GaRh₂CaGe (P4/nmm)
functional: GGA-PBEsol
lowest optical-branch frequency at the BZ center (negative for an imaginary mode): 58.04 cm-1

HgZn5S4Te2 (Cm)
functional: r²SCAN
lowest optical-branch frequency at the BZ center (negative for an imaginary mode): 34.13 cm-1

CaHfF6 (Fm-3m)
functional: GGA-PBEsol
lowest optical-branch frequency at the BZ center (negative for an imaginary mode): 23.29 cm-1

Zr4AlGe (I422)
functional: PET-OMAD-S (machine-learned potential)
lowest optical-branch frequency at the BZ center (negative for an imaginary mode): 91.65 cm-1

NiV₂ (Fmmm)
functional: GGA-PBEsol
lowest optical-branch frequency at the BZ center (negative for an imaginary mode): 141.8 cm-1

SrP₆ (Fddd)
functional: GGA-PBEsol
lowest optical-branch frequency at the BZ center (negative for an imaginary mode): -49.55 cm-1

GaP (Pa3̄)
functional: GGA-PBEsol
lowest optical-branch frequency at the BZ center (negative for an imaginary mode): 82.61 cm-1
Tr(κ_L)/3 at 300 K: 29.85 W m⁻¹ K⁻¹
average lattice thermal conductivity of the isotopically pure crystal at 300 K: 30.64 W m⁻¹ K⁻¹
experimental value: GaP (zincblende, F-43m): thermal conductivity = 77 W/(m K) (298 K)

Ga₃In₂P₃S₃ (Pmm2)
functional: GGA-PBEsol
lowest optical-branch frequency at the BZ center (negative for an imaginary mode): 23.75 cm-1

In₂Se (P3̄m1)
functional: HSEsol+SOC
lowest optical-branch frequency at the BZ center (negative for an imaginary mode): 80.73 cm-1

orthorhombic Bi₂SiO₅ (Cmc2₁), uniaxial [100] strain of -3%
functional: r²SCAN
lowest optical-branch frequency at the BZ center (negative for an imaginary mode): 59.00 cm-1
ε_∞ (isotropic average): 4.611
n_avg (long-wavelength limit, mean over directions): 2.147

ordered Ta₀.₂₅Nb₀.₇₅ (P2/m)
functional: PET-MAD-S 1.6 (machine-learned potential)
lowest optical-branch frequency at the BZ center (negative for an imaginary mode): 84.47 cm-1

Mg₂CdS₂Se (R3m)
functional: PET-OMat-S+D3(BJ) (machine-learned potential)
lowest optical-branch frequency at the BZ center (negative for an imaginary mode): 42.50 cm-1

Zn₃Mg₂Se₃Te₂ (R3m)
functional: r²SCAN
lowest optical-branch frequency at the BZ center (negative for an imaginary mode): 27.50 cm-1

Al₃ZnBa (I4mm)
functional: r²SCAN
lowest optical-branch frequency at the BZ center (negative for an imaginary mode): 106.1 cm-1

ZnAgSr₂ (Fm3̄m)
functional: DFT-LDA
lowest optical-branch frequency at the BZ center (negative for an imaginary mode): 65.76 cm-1

InAgPdNi (Pmmm)
functional: HSE
lowest optical-branch frequency at the BZ center (negative for an imaginary mode): 91.38 cm-1

beta-BeO, ε_biax = +0.5% in the (001) plane
functional: Tersoff (force field)
lowest optical-branch frequency at the BZ center (negative for an imaginary mode): 206.4 cm-1

Cu2PS4 (I-42m), -1.2% biaxial strain in the (001) plane
functional: r²SCAN
lowest optical-branch frequency at the BZ center (negative for an imaginary mode): 92.12 cm-1

Ge6MoWCo4 (I4/mmm)
functional: GGA-PBEsol
lowest optical-branch frequency at the BZ center (negative for an imaginary mode): 50.38 cm-1

MoNbN (P4/nmm), ε_biax = +2% in the (001) plane
functional: GGA-PBEsol
lowest optical-branch frequency at the BZ center (negative for an imaginary mode): 136.1 cm-1

RuZr₂HfN₄ (P6̄m2)
functional: PET-MAD-S 1.6 (machine-learned potential)
lowest optical-branch frequency at the BZ center (negative for an imaginary mode): -285.8 cm-1

MoV₄C₄ (I4/m)
functional: r²SCAN
lowest optical-branch frequency at the BZ center (negative for an imaginary mode): 129.2 cm-1

Al₄RhNi₂Co (Pmmm)
functional: HSE
lowest optical-branch frequency at the BZ center (negative for an imaginary mode): 143.1 cm-1

Zn3ScAlS6 (R3m)
functional: r2SCAN+D3(BJ)
lowest optical-branch frequency at the BZ center (negative for an imaginary mode): 39.54 cm-1